Simulation summary

r²SCAN with HSE06 band edges run on rhombohedral Ca2O8Pt3 (R-3m), La_{Ca}, assuming phase equilibrium with the bulk decomposition products (remark: further charges may be stable) finished: defect formation energy at the valence band maximum (q = +1) = -0.66 eV, defect formation energy at the valence band maximum (q = 0) = 1.29 eV
r²SCAN with HSE06 band edges run on LiNbO3-type lithium metatantalate, P_{i}, in the growth regime where the defect forms most readily finished: defect formation energy at the valence band maximum (q = +5) = -14.35 eV, defect formation energy at the valence band maximum (q = +4) = -11.10 eV, defect formation energy at the valence band maximum (q = +3) = -8.88 eV, defect formation energy at the valence band maximum (q = -1) = 10.02 eV, defect formation energy at the valence band maximum (q = -2) = 14.80 eV, defect formation energy at the valence band maximum (q = -3) = 18.76 eV
r²SCAN with HSE06 band edges run on monoclinic strontium thiocyanate (Sr(SCN)2) (C2/c), v_{Sr}, assuming phase equilibrium with the bulk decomposition products (remark: further charges may be stable) finished: defect formation energy at the valence band maximum (q = 0) = 3.75 eV, defect formation energy at the valence band maximum (q = -1) = 4.37 eV, defect formation energy at the valence band maximum (q = -2) = 6.35 eV
r²SCAN with HSE06 band edges run on tetragonal Ga2MgN4Si (I-42m), Al_{Si}, in the growth regime where the defect forms most readily finished: defect formation energy at the valence band maximum (q = 0) = 2.02 eV, defect formation energy at the valence band maximum (q = -1) = 2.90 eV
r²SCAN with HSE06 band edges run on monoclinic O4Y2Zn (C2/m), v_{Y}, Wyckoff 4i, x = 0.11, y = 0, z = 0.45, growth conditions giving the defect its lowest formation energy finished: defect formation energy at the valence band maximum (q = +3) = 3.66 eV, defect formation energy at the valence band maximum (q = 0) = 4.71 eV, defect formation energy at the valence band maximum (q = -1) = 5.91 eV, defect formation energy at the valence band maximum (q = -2) = 7.45 eV, defect formation energy at the valence band maximum (q = -3) = 9.42 eV
r²SCAN with HSE06 band edges run on monoclinic lanthanum magnesium titanate (La2MgTiO6) (P21/c), F_{O}, Wyckoff 4e, fractional coordinates (0.33, 0.22, 0.04), defect formation energy minimized over allowed chemical potentials (remark: further charges may be stable) finished: defect formation energy at the valence band maximum (q = +1) = -3.57 eV
r²SCAN with HSE06 band edges run on monoclinic Bi2MgS4 (C2/m), v_{Bi}, Wyckoff 4i, x = 0.35, y = 0, z = 0.14, growth conditions giving the defect its lowest formation energy finished: defect formation energy at the valence band maximum (q = +1) = 0.85 eV, defect formation energy at the valence band maximum (q = 0) = 2.35 eV, defect formation energy at the valence band maximum (q = -1) = 2.56 eV, defect formation energy at the valence band maximum (q = -3) = 4.46 eV
r²SCAN with HSE06 band edges run on orthorhombic Hf2N2S (Immm), v_{N}, in the growth regime where the defect forms most readily finished: defect formation energy at the valence band maximum (q = +3) = -2.88 eV, defect formation energy at the valence band maximum (q = +2) = -1.98 eV, defect formation energy at the valence band maximum (q = +1) = -0.74 eV, defect formation energy at the valence band maximum (q = 0) = 2.00 eV, defect formation energy at the valence band maximum (q = -1) = 4.91 eV, defect formation energy at the valence band maximum (q = -2) = 7.97 eV
r²SCAN with HSE06 band edges run on rutile SnO2 (P42/mnm), B on Sn's site, in the growth that favours it most finished: defect formation energy at the valence band maximum (q = +3) = 1.87 eV, defect formation energy at the valence band maximum (q = +2) = 2.28 eV, defect formation energy at the valence band maximum (q = +1) = 3.95 eV, defect formation energy at the valence band maximum (q = 0) = 4.40 eV, defect formation energy at the valence band maximum (q = -1) = 5.98 eV
r²SCAN with HSE06 band edges run on skutterudite iridium triphosphide, O_{P}, in the growth regime where the defect forms most readily finished: defect formation energy at the valence band maximum (q = 0) = 2.39 eV, defect formation energy at the valence band maximum (q = -1) = 2.51 eV, defect formation energy at the valence band maximum (q = -2) = 3.37 eV, defect formation energy at the valence band maximum (q = -3) = 4.43 eV
r²SCAN with HSE06 band edges run on monoclinic In3S6Y (P21/m), Fe_{In}, Wyckoff 2e, fractional coordinates (0.98, 0.25, 0.7), defect formation energy minimized over allowed chemical potentials (remark: further charges may be stable) finished: defect formation energy at the valence band maximum (q = +3) = -0.63 eV, defect formation energy at the valence band maximum (q = +2) = -0.11 eV, defect formation energy at the valence band maximum (q = +1) = 0.19 eV, defect formation energy at the valence band maximum (q = 0) = 0.59 eV, defect formation energy at the valence band maximum (q = -1) = 2.48 eV
r²SCAN with HSE06 band edges run on KErO2 (R-3m), O vacancy, in the growth that favours it most (remark: further charges may be stable) finished: defect formation energy at the valence band maximum (q = +2) = -4.28 eV, defect formation energy at the valence band maximum (q = +1) = -1.72 eV, defect formation energy at the valence band maximum (q = 0) = 2.48 eV
r²SCAN+rVV10 with HSE06 band edges run on HfI4 (C2/c), interstitial Hf, in the growth that favours it most (remark: further charges may be stable) finished: defect formation energy at the valence band maximum (q = -2) = 7.44 eV
r²SCAN with HSE06 band edges run on orthorhombic BFMg2O3 (Pnma), F_{O}, 4c position, (x, y, z) = (0.03, 0.25, 0.86), growth chemical potentials minimizing the defect's E_form finished: defect formation energy at the valence band maximum (q = +1) = -2.60 eV, defect formation energy at the valence band maximum (q = 0) = 2.48 eV, defect formation energy at the valence band maximum (q = -1) = 6.91 eV
r²SCAN with HSE06 band edges run on rhombohedral B6Ba2MgO12 (R-3), O_{i}, in the growth regime where the defect forms most readily (remark: further charges may be stable) finished: defect formation energy at the valence band maximum (q = +2) = 2.13 eV, defect formation energy at the valence band maximum (q = +1) = 2.13 eV, defect formation energy at the valence band maximum (q = 0) = 2.49 eV, defect formation energy at the valence band maximum (q = -1) = 5.23 eV, defect formation energy at the valence band maximum (q = -2) = 8.02 eV
r²SCAN+rVV10 with HSE06 band edges run on monoclinic AsCd2Cl2 (P21/c), v_{Cl}, Wyckoff 4e, fractional coordinates (0.42, 0.2, 0.92), defect formation energy minimized over allowed chemical potentials finished: defect formation energy at the valence band maximum (q = +1) = 0.01 eV, defect formation energy at the valence band maximum (q = -1) = 1.97 eV